OsAl2 (space group I4/mmm) was studied in r2SCAN, where its cell volume equals 82.80 Å³ and its number of atoms in the cell equals 6.